PtSi2 (space group Pnnm) | DFT-r2SCAN | elastic constant (C44): 37.1 GPa | elastic constant (C55): 118 GPa | elastic constant (C66): 111 GPa
AgRuY3 (space group C2/m) | DFT-r2SCAN | elastic constant (C44): 15.5 GPa | elastic constant (C55): 8.8 GPa | elastic constant (C66): 13.0 GPa | elastic constant (C15): -3.7 GPa | elastic constant (C25): -0.3 GPa | elastic constant (C35): -0.9 GPa
CaAg4F6 (space group P1) | DFT-r2SCAN | elastic constant (C24): -7.9 GPa | elastic constant (C25): -3.5 GPa | elastic constant (C26): 3.5 GPa | elastic constant (C34): -8.9 GPa | elastic constant (C35): -0.9 GPa | elastic constant (C36): -5.4 GPa
langasite-type Ga5La3O14Sn | DFT-r2SCAN | elastic constant (C11): 185 GPa | elastic constant (C12): 106 GPa | elastic constant (C13): 103 GPa | elastic constant (C33): 260 GPa | elastic constant (C44): 49.5 GPa | elastic constant (C14): -8.6 GPa
CS2Y3 (space group C2/m) | DFT-r2SCAN | elastic constant (C46): 19.4 GPa
Se3Zr2 (space group C2/m) | DFT-r2SCAN | elastic constant (C11): 133 GPa | elastic constant (C12): 34.9 GPa | elastic constant (C13): 48.6 GPa | elastic constant (C22): 133 GPa | elastic constant (C23): 49.7 GPa | elastic constant (C33): 108 GPa
CaMgPt2Ga2 (space group P-3m1) | DFT-r2SCAN | elastic constant (C11): 189 GPa | elastic constant (C12): 93.4 GPa | elastic constant (C13): 50.2 GPa | elastic constant (C33): 86.8 GPa | elastic constant (C44): 28.4 GPa | elastic constant (C14): 7.4 GPa
CaF2N2 (space group C2/m) | r²SCAN+rVV10 (remark: elastically unstable) | elastic constant (C11): 76.9 GPa | elastic constant (C12): 22.3 GPa | elastic constant (C13): 5.5 GPa | elastic constant (C22): 75.0 GPa | elastic constant (C23): 9.0 GPa | elastic constant (C33): 12.5 GPa
UO2(H2AsO4)2·H2O (space group C2/c) | r²SCAN+rVV10 | elastic constant (C11): 76.5 GPa | elastic constant (C12): 13.2 GPa | elastic constant (C13): 35.6 GPa | elastic constant (C22): 62.8 GPa | elastic constant (C23): 18.7 GPa | elastic constant (C33): 53.1 GPa